Simulation summary

Br2 Cr1 O2 Sc1 [No. 25] | r2SCAN+U+rVV10 | energy above hull: 58 meV/atom | density: 4.26 g/cm³
TeS2 (tellurium disulfide) [No. 5] | r2SCAN+rVV10 | energy above hull: 52 meV/atom | cohesive energy: 2.83 eV/atom | density: 3.94 g/cm³ | formation energy with spin-orbit coupling: 0.053 eV/atom
Br4 In1 La1 [No. 166] | r2SCAN+rVV10 | energy above hull: 78 meV/atom | cohesive energy: 3.84 eV/atom | density: 4.64 g/cm³
Co1 Cs1 Np1 Se3 [No. 63] | r2SCAN+rVV10 | energy above hull: 0.0 meV/atom | cohesive energy: 4.46 eV/atom | density: 6.34 g/cm³ | formation energy with spin-orbit coupling: -1.311 eV/atom